Calculated properties

With r2SCAN+rVV10, we obtain for Ca2SeBr2 [P-3m1] a density of states effective mass for electrons of 1.6 mₑ, an effective density of states at the conduction band edge at 300 K of 4.9e+19 cm⁻³, an energy separation to the next conduction band of 1.59 eV, a hole effective mass m_h* of 1.5 mₑ, a hole density-of-states effective mass of 3.2 mₑ and an effective DOS N_v (T = 300 K) of 1.4e+20 cm⁻³.
Calculations on GaSiSbN4 [R3] with HSE yield a calculated energy band gap of 2.75 eV.
With HSE06 + SOC, we obtain for electrons in YCuOS [P4/nmm] a thermopower S with 1e+18 carriers/cm³ at 900 K of -524 μV/K, a thermopower S with 1e+19 carriers/cm³ at 900 K of -329 μV/K and a thermopower S with 1e+20 carriers/cm³ at 900 K of -157 μV/K.
With r²SCAN, we obtain for InPd4Nb [C2/m] an average Bader volume of Nb of 13.6 Å³, an average Bader volume of Pd of 16.9 Å³ and an average Bader volume of In of 15.1 Å³.